{"compound": "fluorite-type strontium dichloride", "space_group": "Fm-3m, No. 225", "system": "+1% isotropic strain within the (110) plane", "measured": "unstrained SrCl2 (Fm-3m): thermal conductivity 2.2074 W/(m K) (ceramic, 299.01 K, hot pressed with 3 vol% TiO2, corrected for TiO2 and radiation, radial heat flow)", "method": "DFT-PBEsol", "lowest zone-centre optic mode frequency (negative when imaginary) [cm⁻¹]": 132.8, "average lattice thermal conductivity at 300 K [W m-1 K-1]": 2.472, "orientation-averaged phonon thermal conductivity at 300 K for isotopically pure material [W m-1 K-1]": 2.488}
{"compound": "monoclinic zirconium(IV) bromide (ZrBr4)", "space_group": "P2/c, No. 13", "measured": "ZrBr4 (cubic, Pa-3): density 3.98 g/cm³ (298 K)", "method": "r²SCAN+D3(BJ)", "cell parameter a [Å]": 6.702, "unit-cell parameter b [Å]": 7.803, "length of lattice vector c [Å]": 6.565, "density [g/cm³]": 4.198, "average nearest-neighbour interatomic distance [Å]": 2.550, "lattice angle β of the conventional cell [deg]": 108.8}
{"compound": "B1 yttrium monoarsenide", "method": "BLYP", "remark": "without LO-TO splitting", "highest phonon wavenumber at q = 0 (without LO–TO splitting) [cm⁻¹]": 156}
{"compound": "cubic dicesium selenide (Cs2Se)", "space_group": "Fm-3m, No. 225", "method": "evGW0", "calculated bandgap [eV]": 3.7}
{"compound": "tetragonal YbNiZnSi2", "space_group": "I-4m2, No. 119", "method": "DFT-r2SCAN", "density [g/cm³]": 7.54, "E_compound − E_competing phases [meV atom⁻¹]": 30, "atomisation energy per atom [eV/atom]": 4.09, "DOS at the Fermi level [per eV per atom]": 0.57}
{"compound": "cubic Li3TaS4", "space_group": "P-43m, No. 215", "method": "DFT-r2SCAN", "r2SCAN-calculated ε_inf": 2.85}
{"compound": "monoclinic In5Sb", "space_group": "C2/m, No. 12", "method": "r²SCAN+rVV10", "volume [Å³ per atom]": 26}
{"compound": "antifluorite Na2Se", "space_group": "Fm-3m", "method": "HSE06@PBE", "calculated bandgap [eV]": 3.0}